| Compound | Symmetry | Theory | Result |
|---|---|---|---|
| TiSeHI | R3m | PET-OMat-S+D3(BJ) (machine-learned potential) | volume of the conventional unit cell (hexagonal axes) 213.7 Å³; number of atoms in the cell 12; volume per atom 17.81 Å³ |
| CaLa2In | P4/mmm | mBEEF | volume of the unit cell 137.6 Å³; number of formula units Z 1 |
| MnVO4 | Imma | PBE+U | unit-cell volume (24 atoms) 265.9 Å³ |
| Nb2S5 | Pmmn | PET-OMAD-S (machine-learned potential) | unit-cell volume (Z = 2) 347.0 Å³ |
| Cu2InAlO4 | P-6m2 | DFT (PBEsol) | cell volume V 188.2 Å³; number of atoms in the cell 16 |
| Sr6ZrO8 | Fm-3m | SCAN+rVV10 | volume of the unit cell (Z = 4) 1038 Å³ |
| YPd2Sn | Fm-3m | LAK | conventional cell volume (Z = 4) 327.2 Å³ |
| Ge2Si | C2/m | DFT (r2SCAN) | volume of the conventional unit cell 261.7 Å³; number of formula units Z 4 |
| SnGe5C2 | Cmm2 | DFT (LDA) | cell volume 275.0 Å³; number of formula units Z 2 |
| Sr16ZrSn15O48 | I4/m | hybrid DFT (HSE06) | cell volume (160 atoms) 2115 Å³ |
| TiCu | P6_3/mmc | SevenNet-l3i5 (machine-learned potential) | conventional cell volume (Z = 2) 59.67 Å³ |
| L10 InMg | - | DFT (r2SCAN) | unit-cell volume 45.40 Å³; number of atoms in the cell 2 |
| SrCaPdO3 | Imm2 | r2SCAN+rVV10 | conventional cell volume (Z = 2) 166.9 Å³ |
| GaGeTe | R-3m | vdW-DF3-opt2 | unit cell volume (hexagonal axes, 18 atoms) 505.3 Å³ |
| Sr5CaSb4 | C2/m | r2SCAN+rVV10 | unit cell volume 756.2 Å³; number of formula units Z 2; volume per atom 37.81 Å³ |
| KMn3O6 | Cmcm | r2SCAN+U+rVV10 | conventional cell volume (Z = 4) 556.8 Å³ |